Calculated properties

crystal & symmetry & case & theory & lattice thermal conductivity along the a axis [W/m·K] & lattice thermal conductivity κ_l in the b direction [W/m·K] & lattice part of the thermal conductivity along c [W/m·K] \\
\hline
BiAlS3 & P21/c, #14 & temp. 600 K & r2SCAN+rVV10 & 0.95 & 1.3 & 0.69 \\